Formula	Symmetry	Method	Result
Li2Ta4O11	R-3c	DFT-r2SCAN	1D u_rms(Li) at 0 K 0.104 Å; 1D u_rms(Ta) at 0 K 0.028 Å; 1D u_rms(O) at 0 K 0.055 Å
InGeIrO6	P-31c	DFT-r2SCAN	1D u_rms(In) at 0 K 0.033 Å; 1D u_rms(Ge) at 0 K 0.035 Å; 1D u_rms(Ir) at 0 K 0.025 Å; 1D u_rms(O) at 0 K 0.052 Å
ThGeO4	I41/amd	DFT-r2SCAN	1D u_rms(Th) at 0 K 0.026 Å; 1D u_rms(Ge) at 0 K 0.034 Å; 1D u_rms(O) at 0 K 0.059 Å
Mg3MoN4	C2/m	DFT-r2SCAN	1D u_rms(Mg) at 0 K 0.050 Å; 1D u_rms(Mo) at 0 K 0.031 Å; 1D u_rms(N) at 0 K 0.053 Å
Ho3GaS6	Cmc21	DFT-r2SCAN	1D u_rms(Ho) at 0 K 0.035 Å; 1D u_rms(Ga) at 0 K 0.042 Å; 1D u_rms(S) at 0 K 0.050 Å
KSmSe2	R-3m	r²SCAN+rVV10	1D u_rms(K) at 0 K 0.061 Å; 1D u_rms(Sm) at 0 K 0.036 Å; 1D u_rms(Se) at 0 K 0.043 Å
RbBaPO4	Pnma	DFT-r2SCAN	1D u_rms(Rb) at 0 K 0.047 Å; 1D u_rms(Ba) at 0 K 0.038 Å; 1D u_rms(P) at 0 K 0.043 Å; 1D u_rms(O) at 0 K 0.064 Å
La3InS6	P21212	DFT-r2SCAN	1D u_rms(La) at 0 K 0.036 Å; 1D u_rms(In) at 0 K 0.042 Å; 1D u_rms(S) at 0 K 0.053 Å
ZnGaAlSe4	I-4	DFT-r2SCAN	1D u_rms(Zn) at 0 K 0.048 Å; 1D u_rms(Ga) at 0 K 0.044 Å; 1D u_rms(Al) at 0 K 0.052 Å; 1D u_rms(Se) at 0 K 0.043 Å
aluminium oxide hydroxide (AlO(OH))	Pmn21	DFT-r2SCAN	1D u_rms(Al) at 0 K 0.042 Å; 1D u_rms(O) at 0 K 0.049 Å; 1D u_rms(H) at 0 K 0.111 Å
KAsOF4	P21/c	DFT-r2SCAN	1D u_rms(K) at 0 K 0.065 Å; 1D u_rms(As) at 0 K 0.042 Å; 1D u_rms(O) at 0 K 0.060 Å; 1D u_rms(F) at 0 K 0.071 Å
CaMgZnF6	P-31c	DFT-r2SCAN	1D u_rms(Ca) at 0 K 0.048 Å; 1D u_rms(Mg) at 0 K 0.052 Å; 1D u_rms(Zn) at 0 K 0.043 Å; 1D u_rms(F) at 0 K 0.063 Å